DFT results

With DFT-r2SCAN, we obtain for the neutral point defect Kr_i in Sr2Rh4CuSb3 (P-4m2) (30-site supercell) a largest shift of a host atom of 1.101 Å.
With DFT-r2SCAN, we obtain for the neutral point defect B_i in ScHf6N8 (Fm-3m) (60-site supercell) a largest shift of a host atom of 0.383 Å.
With DFT-r2SCAN, we obtain for a neutral F interstitial in In3AlAs2Sb2 (Amm2) (32-atom cell) a largest shift of a host atom of 0.478 Å.
With DFT-r2SCAN, we obtain for the neutral point defect O_i in TlCoCl3 (P6_3/mmc) (30-site supercell) a largest shift of a host atom of 0.688 Å.